DFT results

crystal & space group & system & theory & remark & result \\
\hline
La$_2$WO$_6$ & Pmn2$_1$ & La vacancy, site 2a at 0 0.04 0 & r²SCAN with HSE06 band edges & further charges may be stable & number of unpaired electrons (q = +3) 0.00; number of unpaired electrons (q = +2) 1; number of unpaired electrons (q = +1) 0.00; number of unpaired electrons (q = 0) 1; number of unpaired electrons (q = -1) 0.00; number of unpaired electrons (q = -3) 0.00 \\
SrGa$_2$Te$_4$ & I422 & - & r²SCAN+rVV10 and r²SCAN & - & ⟨ħω_LO⟩ 20 meV \\
Ba$_2$PdO$_2$F$_2$ & I4/mmm & - & r²SCAN & - & interband imaginary permittivity ε″ at 0.5 eV 0.02; interband imaginary permittivity ε″ at 0.75 eV 0.01; interband imaginary permittivity ε″ at 1 eV 0.01; interband imaginary permittivity ε″ at 1.25 eV 2.6; interband imaginary permittivity ε″ at 1.5 eV 1.0; interband imaginary permittivity ε″ at 2 eV 0.35 \\
MnFe2TiO6 & Pna21 & - & r²SCAN+U & - & largest local moment 4.04 μB; magnetic polarization J 0.00 T; energy of the lowest non-ferromagnetic order relative to the ferromagnetic state -184 meV per magnetic atom \\
Bi5CoFe4O15 & P1 & - & r²SCAN+U shifted to the HSE06 gap & - & long-wavelength index of refraction 2.33; optical permittivity ε$_{opt}$ 5.41; refractive index at a wavelength of 589 nm 2.44; long-wavelength Δn 0.112; birefringence at 589 nm 0.137; reciprocal dispersive power 15 \\
MgNiGeO$_4$ & Imma & - & r²SCAN+U & - & ratio of bulk to shear moduli (K/G) 1.92; longitudinal wave speed c$_L$ 7.90 km s⁻¹; transverse speed of sound 4.38 km s⁻¹; mean sound speed 4.88 km s⁻¹; Debye temperature 675 K; lower limit of lattice thermal conductivity 2.0 W/m·K \\
CdSb$_2$ & I4$_1$22 & - & WC & - & D(E) averaged from about 0.2 eV below to about 0.2 eV above E$_F$ 0.148 states/eV per atom \\
SrY$_4$Zn$_5$ & P4/mmm & - & r²SCAN & - & mean imaginary dielectric constant ε₂ due to interband transitions at wavelengths of 800 to 2500 nm 23 \\